Simulation summary

Within HSE06 + SOC, negative charge carriers (e⁻) in tetragonal ordered Mg$_{0.2}$Hg$_{0.8}$S (#119) is found to have a Seebeck coefficient at 900 K (doping 1e+18 per cm³) of -369 μV/K, a Seebeck coefficient at 900 K (doping 1e+19 per cm³) of -188 μV/K and a Seebeck coefficient at 900 K (doping 1e+20 per cm³) of -63 μV/K. Within HSE06 + SOC, electrons in PtIn6Ge2O9 (Fm-3m) is found to have a Seebeck coefficient at 900 K (doping 1e+18 per cm³) of -609 μV/K, a Seebeck coefficient at 900 K (doping 1e+19 per cm³) of -412 μV/K, a Seebeck coefficient at 900 K (doping 1e+20 per cm³) of -221 μV/K and a Seebeck coefficient at 900 K (doping 1e+21 per cm³) of -73 μV/K. Hole transport in hexagonal Y$_{3}$CuGeSe$_{7}$ (#173) was studied in r²SCAN + SOC, where its Seebeck coefficient at 900 K (doping 1e+18 per cm³) equals 665 μV/K, its Seebeck coefficient at 900 K (doping 1e+19 per cm³) equals 469 μV/K, its Seebeck coefficient at 900 K (doping 1e+20 per cm³) equals 276 μV/K and its Seebeck coefficient at 900 K (doping 1e+21 per cm³) equals 102 μV/K. Negative charge carriers (e⁻) in monoclinic SrAg$_{2}$SiSe$_{2}$S$_{2}$ (#5) was studied in HSE06 + SOC, where its Seebeck coefficient at 900 K (doping 1e+18 per cm³) equals -469 μV/K, its Seebeck coefficient at 900 K (doping 1e+19 per cm³) equals -276 μV/K and its Seebeck coefficient at 900 K (doping 1e+20 per cm³) equals -120 μV/K. Negative charge carriers (e⁻) in β-LiAsSe$_{2}$ was studied in r²SCAN + SOC (remark: The undoped crystal's own electrons and holes change the coefficient by 10 μV/K or more up to 10¹⁸ per cm³ at 900 K, and the second set's often at heavier doping and lower temperature too. Those values hang on the gap, and on giving electrons and holes the same relaxation time. r2SCAN usually makes a gap too narrow. HSE06 gives these bands a gap of 1.21 eV), where its Seebeck coefficient at 900 K (doping 1e+18 per cm³) equals -470 μV/K, its Seebeck coefficient at 900 K (doping 1e+19 per cm³) equals -434 μV/K, its Seebeck coefficient at 900 K (doping 1e+20 per cm³) equals -243 μV/K and its Seebeck coefficient at 900 K (doping 1e+21 per cm³) equals -89 μV/K. Within HSE06 + SOC, negative charge carriers (e⁻) in tetragonal Ag$_{2}$HgSiTe$_{4}$ (#121) is found to have a Seebeck coefficient at 900 K (doping 1e+18 per cm³) of -306 μV/K, a Seebeck coefficient at 900 K (doping 1e+19 per cm³) of -263 μV/K and a Seebeck coefficient at 900 K (doping 1e+20 per cm³) of -141 μV/K. Within HSE06 + SOC, hole transport in orthorhombic CuSnIrS$_{4}$ (#74) is found to have a Seebeck coefficient at 900 K (doping 1e+18 per cm³) of 730 μV/K, a Seebeck coefficient at 900 K (doping 1e+19 per cm³) of 532 μV/K, a Seebeck coefficient at 900 K (doping 1e+20 per cm³) of 335 μV/K and a Seebeck coefficient at 900 K (doping 1e+21 per cm³) of 150 μV/K. Within r²SCAN + SOC, hole transport in tetragonal Ag$_{3}$SbSe$_{4}$ (#121) (remark: The undoped crystal's own electrons and holes change the coefficient by 10 μV/K or more up to 10¹⁹ per cm³ at 300 K, up to 10²⁰ at 600 K and up to 10²⁰ at 900 K, and the second set's often at heavier doping and lower temperature too. Those values, of which some even have their sign reversed, hang on the gap, and on giving electrons and holes the same relaxation time. r2SCAN can close a real gap. HSE06 gives these bands a gap of 0.45 eV) is found to have a Seebeck coefficient at 900 K (doping 1e+18 per cm³) of -32 μV/K, a Seebeck coefficient at 900 K (doping 1e+19 per cm³) of -4 μV/K, a Seebeck coefficient at 900 K (doping 1e+20 per cm³) of 197 μV/K and a Seebeck coefficient at 900 K (doping 1e+21 per cm³) of 162 μV/K. Hole transport in monoclinic ordered Ba$_{0.2}$Sr$_{0.8}$O (#12) was studied in HSE06 + SOC, where its Seebeck coefficient at 900 K (doping 1e+18 per cm³) equals 866 μV/K, its Seebeck coefficient at 900 K (doping 1e+19 per cm³) equals 668 μV/K, its Seebeck coefficient at 900 K (doping 1e+20 per cm³) equals 470 μV/K and its Seebeck coefficient at 900 K (doping 1e+21 per cm³) equals 274 μV/K. Within HSE06 + SOC, hole transport in SC16 CuCl is found to have a Seebeck coefficient at 900 K (doping 1e+18 per cm³) of 824 μV/K, a Seebeck coefficient at 900 K (doping 1e+19 per cm³) of 626 μV/K, a Seebeck coefficient at 900 K (doping 1e+20 per cm³) of 428 μV/K and a Seebeck coefficient at 900 K (doping 1e+21 per cm³) of 233 μV/K. Within r²SCAN + SOC, hole transport in cubic GeF$_{3}$ (#225) is found to have a Seebeck coefficient at 900 K (doping 1e+18 per cm³) of 791 μV/K, a Seebeck coefficient at 900 K (doping 1e+19 per cm³) of 592 μV/K, a Seebeck coefficient at 900 K (doping 1e+20 per cm³) of 394 μV/K and a Seebeck coefficient at 900 K (doping 1e+21 per cm³) of 192 μV/K. Within r²SCAN + SOC, electrons in CaZn7O8 (P3m1) is found to have a Seebeck coefficient at 900 K (doping 1e+18 per cm³) of -454 μV/K, a Seebeck coefficient at 900 K (doping 1e+19 per cm³) of -260 μV/K and a Seebeck coefficient at 900 K (doping 1e+20 per cm³) of -102 μV/K.